- LaIrSiO (P4/nmm): r²SCAN unit cell volume (Z = 2) 145.0 Å³